First-principles data

Tm5In2Bi2 [Cmce] was studied in r2SCAN, where its cell volume equals 1009 Å³, its number of atoms in the cell equals 36 and its volume per atom equals 28.02 Å³.